Task: estimate the r²SCAN result for Y₆FeIn₂ (P-62m, No. 189).
Answer: unit cell volume 253.0 Å³ and number of formula units Z 1

Task: estimate the rev-vdW-DF2 result for Mo₄S₃Se₄Te (Pm, No. 6).
Answer: unit cell volume 240.1 Å³, number of formula units Z 1 and volume per atom 20.00 Å³

Task: estimate the r²SCAN result for aluminium niobate (AlNbO₄) (Pbcn, No. 60).
Answer: unit cell volume 240.7 Å³ and number of formula units Z 4

Task: estimate the r²SCAN result for Ti₂TaVN₂ (P4mm, No. 99).
Answer: unit cell volume 71.61 Å³ and number of formula units Z 1

Task: estimate the r²SCAN result for magnesium germanium nitride (MgGeN₂) (P3m1, No. 156).
Answer: unit cell volume (4 atoms) 47.70 Å³

Q: What does GGA-PBEsol give for Al2Pb (P-3m1)?
A: The unit cell volume (Z = 1) is 65.77 Å³ and the volume per atom is 21.92 Å³.

Q: What does r²SCAN give for CuScSnS₃ (P2₁/m, No. 11)?
A: The unit cell volume is 240.8 Å³, the number of formula units Z is 2 and the volume per atom is 20.07 Å³.

Task: estimate the PET-OMat-S (machine-learned potential) result for NiLi₈ (I4/mmm, No. 139).
Answer: unit cell volume 301.8 Å³ and number of formula units Z 2

Q: What does r²SCAN give for SnZrCl₆ (R-3, No. 148)?
A: The unit cell volume (hexagonal axes, 24 atoms) is 673.1 Å³.

Q: What does HSE give for Mg₂Zn₂NiO₅ (R-3m, No. 166)?
A: The unit cell volume (hexagonal axes, 30 atoms) is 282.9 Å³.

Q: What does GGA-PBEsol give for La₂CoNi₇Zn₂ (P-6m2, No. 187)?
A: The unit cell volume (Z = 1) is 171.0 Å³.

Task: estimate the PET-OMat-S (machine-learned potential) result for In₄GaAs₂Sb₃ (R3m, No. 160).
Answer: unit cell volume (hexagonal axes) 980.4 Å³ and number of atoms in the cell 30

Q: What does vdW-DF-cx give for osmium sesquisilicide (Os₂Si₃) (Pbcn, No. 60)?
A: The unit cell volume (Z = 8) is 561.6 Å³ and the volume per atom is 14.04 Å³.

Q: What does PET-OMat-S (machine-learned potential) give for NiAgCuAl (F-43m)?
A: The unit cell volume is 217.0 Å³, the number of atoms in the cell is 16 and the volume per atom is 13.57 Å³.

Task: estimate the optB86b-vdW result for Na₃Li(SO₄)₂·6H₂O (R3c, No. 161).
Answer: unit cell volume (hexagonal axes, 192 atoms) 1845 Å³

Task: estimate the r²SCAN result for TaTi₂N₃ (R32, No. 155).
Answer: unit cell volume (hexagonal axes) 181.2 Å³ and number of formula units Z 3